First-principles data

Rb2CrCl4 (I4/mmm)
functional: r²SCAN
unit-cell volume: 402.9 Å³
number of atoms in the cell: 14

tetragonal S5O4 (I-4)
functional: rev-vdW-DF2
unit-cell volume (18 atoms): 304.2 Å³
volume per atom: 16.90 Å³

triclinic stannic oxide (P1)
functional: GGA-PBEsol
unit-cell volume (Z = 4): 323.3 Å³

tetragonal Fe7Ga (I4/mmm)
functional: r²SCAN
unit-cell volume (Z = 2): 190.1 Å³

trigonal CdMnTe2 (P-3m1)
functional: GGA-PBE
remark: not the ground state
unit-cell volume: 107.3 Å³
number of formula units Z: 1

stannite-type Cu2HgSiTe4
functional: PET-OMAD-S (machine-learned potential)
unit-cell volume (16 atoms): 440.2 Å³

tetragonal Fe2Ga2Te5 (P-4)
functional: r2SCAN+rVV10
unit-cell volume: 2048 Å³
number of formula units Z: 8
volume per atom: 28.45 Å³

rhombohedral Sc2TeS (R3m)
functional: r2SCAN+rVV10
unit-cell volume (hexagonal axes): 250.6 Å³
number of formula units Z: 3
volume per atom: 20.88 Å³